Calculated properties

SrLiCsBr4 in P21/m, no. 11
functional: r²SCAN+rVV10
volume: 33.1 Å³/atom

corundum (Al2O3), Zn replacing Al complexed with a Cu interstitial
functional: PBE0
remark: Zn_Al–Cu_i can rearrange into a lower defect
transition level above valence band (+1/0): 3.54 eV